{"formula": "RbCdSbI6", "sg": "P312", "xc": "r2SCAN+rVV10", "electrons per atom (filled shells, Rb 4p)": 6.0, "band centre from the valence band top (filled shells, Rb 4p) [eV]": -10.06, "electrons per atom (filled shells, Cd 4d)": 10, "band centre from the valence band top (filled shells, Cd 4d) [eV]": -7.81, "electrons per atom (filled shells, Sb 5s)": 2.0, "band centre from the valence band top (filled shells, Sb 5s) [eV]": -7.88}
{"formula": "CsGaUO2(PO4)2", "sg": "P-1", "xc": "r²SCAN", "electrons per atom (filled shells, U 6d)": 1.7, "band centre from the valence band top (filled shells, U 6d) [eV]": -3.27, "electrons per atom (filled shells, U 5f)": 2.6, "band centre from the valence band top (filled shells, U 5f) [eV]": -1.51, "electrons per atom (filled shells, P 3p)": 1.0, "band centre from the valence band top (filled shells, P 3p) [eV]": -5.03}
{"formula": "V2MnIr2CuAl2", "sg": "P-4m2", "xc": "r²SCAN", "electrons per atom (filled shells, Cu 3d)": 9.7, "band centre from the Fermi level (filled shells, Cu 3d) [eV]": -3.59, "electrons per atom (filled shells, Al 3p)": 2.6, "band centre from the Fermi level (filled shells, Al 3p) [eV]": -4.15}
{"formula": "C5H11O6P", "sg": "P-1", "xc": "r2SCAN+rVV10", "electrons per atom (filled shells, C 2p)": 2.7, "band centre from the valence band top (filled shells, C 2p) [eV]": -5.02, "electrons per atom (filled shells, H 1s)": 0.7, "band centre from the valence band top (filled shells, H 1s) [eV]": -5.27, "electrons per atom (filled shells, P 3p)": 1.1, "band centre from the valence band top (filled shells, P 3p) [eV]": -6.23}
{"formula": "YAg2Zn2", "sg": "I4/mmm", "xc": "r²SCAN", "electrons per atom (filled shells, Y 4d)": 2.4, "band centre from the Fermi level (filled shells, Y 4d) [eV]": -1.90, "electrons per atom (filled shells, Ag 4d)": 9.8, "band centre from the Fermi level (filled shells, Ag 4d) [eV]": -5.05, "electrons per atom (filled shells, Zn 3d)": 10, "band centre from the Fermi level (filled shells, Zn 3d) [eV]": -7.53}
{"formula": "Y-Cu-Zn compound Y3Cu3Zn", "sg": "C2/m", "xc": "r²SCAN", "electrons per atom (filled shells, Y 4d)": 2.2, "band centre from the Fermi level (filled shells, Y 4d) [eV]": -1.85, "electrons per atom (filled shells, Cu 3d)": 9.7, "band centre from the Fermi level (filled shells, Cu 3d) [eV]": -3.30, "electrons per atom (filled shells, Zn 3d)": 9.9, "band centre from the Fermi level (filled shells, Zn 3d) [eV]": -7.46}
{"formula": "Sc-Mn-Al compound Sc2MnAl3", "sg": "R-3m", "xc": "r²SCAN", "electrons per atom (filled shells, Sc 3d)": 1.8, "band centre from the Fermi level (filled shells, Sc 3d) [eV]": -1.50, "electrons per atom (filled shells, Mn 3d)": 5.7, "band centre from the Fermi level (filled shells, Mn 3d) [eV]": -2.70, "electrons per atom (filled shells, Al 3p)": 2.6, "band centre from the Fermi level (filled shells, Al 3p) [eV]": -3.05}
{"formula": "nickel palladium sulfide (NiPdS2)", "sg": "P-4m2", "xc": "r²SCAN", "electrons per atom (filled shells, Ni 3d)": 8.7, "band centre from the Fermi level (filled shells, Ni 3d) [eV]": -1.52, "electrons per atom (filled shells, Pd 4d)": 8.9, "band centre from the Fermi level (filled shells, Pd 4d) [eV]": -2.88, "electrons per atom (filled shells, S 3p)": 4.5, "band centre from the Fermi level (filled shells, S 3p) [eV]": -4.13}